Computed values

1. rhombohedral Al$_3$Co$_8$Cr$_4$Ge (R-3m, no. 166): DFT (r2SCAN) Cr-3d N(E$_F$) per eV per Cr atom 1.05, Co-3d N(E$_F$) per eV per Co atom 0.31, Al-3p N(E$_F$) per eV per Al atom 0.10, Ge-4s N(E$_F$) per eV per Ge atom 0.027, Ge-4p N(E$_F$) per eV per Ge atom 0.12
2. tetragonal Zn$_{10}$GeSi$_8$As$_{16}$Te$_4$ (I-4, no. 82): r²SCANh formation energy -0.30 eV per atom